Simulation summary

GaHSiSr (space group No. 156)
functional: PET-OMAD-S (machine-learned potential)
S_298.15: 103.68 J/(mol K)

hexagonal CdSe
functional: GGA-PBEsol
S_298.15: 86.56 J/(mol K)
measured: standard entropy 84.5 J/(mol K) (α, single crystal, 298.15 K, vapour pressure)